First-principles data

LiCuCO3 (P21/c, no. 14), oxygen self-interstitial
functional: r²SCAN with HSE06 band edges
remark: further charges may be stable
reorganization energy for hole capture by the q = -2 defect: 0.51 eV
avg. phonon energy (h⁺ capture at q = -2): 78 meV
HR factor S, lower limit (h⁺ capture, charge state -2): 6.5

beta-tin selenide, tin-on-selenium antisite
functional: r²SCAN+rVV10 with HSE06 band edges
remark: further charges may be stable; By its imaginary polar vibration the perfect crystal would distort at 0 K, and these numbers are for the undistorted form
reorganization energy for hole capture by the q = -1 defect: 0.15 eV
avg. phonon energy (h⁺ capture at q = -1): 13 meV
HR factor S, lower limit (h⁺ capture, charge state -1): 10.9